Computed values

Within r²SCAN+U, InMoO4 (space group Cmmm) is found to have an effective valence band density of states (300 K) of 6.1e+19 per cm³, a spacing between the uppermost valence band and the next one of like spin of 1.30 eV and an energy offset to the valence-band maximum of the other spin channel of 0.98 eV.

FePtRhGe (space group F-43m) was studied in SevenNet-0 (machine-learned potential), where its softest optical mode frequency at q = 0 (negative if unstable) equals -49.07 1/cm.

Within r²SCAN+rVV10, a random alloy of Ba3Bi0.5Sb0.5N (space group P63/mmc) is found to have an atomic volume of 33.0 A^3/atom.

Within r²SCAN+rVV10, Tl₅PS₄Cl₂ (space group Amm2) is found to have a chlorine 3p occupation number per atom of 5.4 and an occupied Cl 3p band centre relative to the VBM of -2.54 eV.